First-principles data

Task: estimate the hybrid DFT (HSE06) result for iron replacing rhodium in Y2IrRh [P4/mmm, #123] (1/8 substitution) (remark: doubtful).
Answer: substitution energy 2.02 eV

Q: What does HSE06+SOC give for the GaAs/In0.25Ga0.75As0.4375P0.5625 heterojunction (substrate: GaAs(001))?
A: The electron barrier from the first layer into the second is 0.077 eV, the hole barrier from the first layer into the second is 0.217 eV, the calculated first layer's gap is 1.304 eV and the calculated second layer's gap is 1.598 eV.

Task: estimate the DFT (r2SCAN) result for La2GeO4(CO3) [P-1].
Answer: electron mass (at 12° from c) 5.7 m_e, electron mass (at 18° from the normal to the bc plane) 20 m_e and electron mass (at 15° from the normal to the ac plane) 36 m_e

Q: What does r²SCAN with HSE06 band edges give for the hydrogen interstitial in L-Mg2NF (in the growth regime where the defect forms most readily)?
A: The formation energy with Fermi level in mid gap is 1.05 eV.

Q: What does DFT (r2SCAN) give for Li4NiSn4O12 [Pc, #7]?
A: The calculated band gap is 1.54 eV.

Q: What does DFT-PBEsol give for IrPt2PdSi4 [Pm, #6]?
A: The formation energy is -0.75 eV/atom.

Q: What does DFT (r2SCAN) give for Ta5Ga2As [Fmmm, #69]?
A: The volume is 16.5 Å³/atom.

Task: estimate the r²SCAN shifted to the HSE06 gap result for NaNbF6 [R-3, #148].
Answer: refractive index at long wavelengths 1.43, electronic permittivity 2.05, refractive index at 589 nm 1.44, birefringence at long wavelengths 0.000, birefringence at 589 nm 0.000 and Abbe number 53

Task: estimate the DFT (r2SCAN) result for the (100) surface of SmOs4B4 [P42/n] (ending in B over B and Os).
Answer: outer atoms move out from slab middle (B) -0.34 Å

Task: estimate the r²SCAN shifted to the HSE06 gap result for Ba5O(PO4)3 [P6_3/m, #176].
Answer: refractive index at 589 nm (across c) 1.69 and refractive index at 589 nm (along c) 1.67

Q: What does DFT (r2SCAN) give for InHf4N2S [P-6m2, #187]?
A: The formation energy is -1.39 eV/atom.

Q: What does DFT (r2SCAN) give for Y4AsS3 [Pm-3m, #221]?
A: The interband ε2 (3 eV) is 2.3 and the interband ε2 (5 eV) is 4.9.

Q: What does DFT (r2SCAN) give for Sc4Ir2Cu [R-3m, #166]?
A: The field gradient Vzz (Cu) is -0.11 ×10²¹ V/m², the field gradient's asymmetry (Cu) is 0.00, the quadrupole coupling size (Cu) is 0.595 MHz and the highest NQR line (Cu) is 0.297 MHz.

Q: What does PET-MAD-S 1.6 (machine-learned potential) give for GaB4N4Sb [Imm2] (remark: doubtful: it relaxed to a cell whose proportions differ from the given one's by over 8%)?
A: The lowest optical phonon at the zone centre (negative if imaginary) is 18.71 cm⁻¹.

Task: estimate the DFT (r2SCAN) result for OsOF3 [P2_12_12_1, #19].
Answer: electron density of states mass 10 m_e, effective density of conduction states at 300 K 8.3e+20 per cm³, distance to the next conduction band of its spin 0.03 eV, hole mass 0.88 m_e, hole density of states mass 5.4 m_e and effective density of valence states at 300 K 3.1e+20 per cm³

Task: estimate the DFT (r2SCAN) result for V4Al41 [F-43m, #216].
Answer: unscreened plasma energy of free electrons 2.30 eV, lowest plasmon 16.33 eV, plasmonic quality −ε1/ε2 at 633 nm 0.25, sunlight absorbed by an opaque piece 28 %, daylight through a 10 nm film 9 % and mean interband ε2 from 800 to 2500 nm 81